When the bismuth tin telluride Bi₂SnTe₄ (R-3m, no. 166) is calculated with HSE06+D3, the net magnetic moment is 0.0 μB per atom.
When intermetallic Sr₇LaPt₂ (R-3m, no. 166) is calculated with DFT (r2SCAN), the net magnetic moment is 0.1 μB per atom.
When the silver zirconium telluride Ag₈ZrTe₆ (R-3, no. 148) is calculated with r²SCAN+rVV10, the net magnetic moment is 0.0 μB per atom.
When PuGa2 (P6/mmm) is calculated with DFT (r2SCAN), the net magnetic moment is 1.9 μB per atom.
We ran DFT (r2SCAN) on Zr8Ni3Ag (P4/mmm) and found that its net magnetic moment is 0.0 μB per atom.
When intermetallic Sc₄Fe₃Ru (Im-3m, no. 229) is calculated with DFT (PBEsol), the net magnetic moment is 0.3 μB per atom.
We ran r²SCAN+U on the cobalt fluoride CoF₃ (Cmmm, no. 65) and found that its net magnetic moment is 0.0 μB per atom.
We ran DFT (PBEsol) on C₁₀H₁₂Cl₂CuN₄O₂ (P-1, no. 2) and found that its net magnetic moment is 0.0 μB per atom.